Calculated properties

r²SCAN predicts that CoPtGeSi [#26] has an electron-phonon coupling constant λ of 0.267 and an electrons' mean free path at 300 K of 9.780 nm.